Simulation summary

According to HSE06 hybrid DFT, La2Zn2AsSbO2 in P4mm has a unit cell volume of 162.4 Å³ and a number of atoms in the cell of 8. According to GGA-PBEsol, Cu3 La3 Ni1 in No. 12 has a unit cell volume (Z = 4) of 607.7 Å³ and a volume per atom of 21.70 Å³. According to r2SCAN+rVV10, B1 PbTe has a unit cell volume (8 atoms) of 273.6 Å³. According to r2SCAN meta-GGA, Ag2 O3 Te1 in No. 14 has a volume of the conventional unit cell (Z = 4) of 367.0 Å³ and a volume per atom of 15.29 Å³. According to r2SCAN+U, MnSnO3 in R3c has a conventional cell volume (hexagonal axes, Z = 6) of 354.6 Å³. According to r2SCAN+rVV10, Cu3 K1 Te2 in No. 12 has a volume of the conventional unit cell of 546.0 Å³ and a number of formula units Z of 4. According to r2SCAN meta-GGA, Hf1 N2 Zr1 in No. 166 has a volume of the unit cell (hexagonal axes) of 142.0 Å³ and a number of formula units Z of 3. According to PET-OMAD-S (machine-learned potential), S4 Se1 Zn5 in No. 160 has a cell volume V (hexagonal axes) of 594.9 Å³ and a number of formula units Z of 3.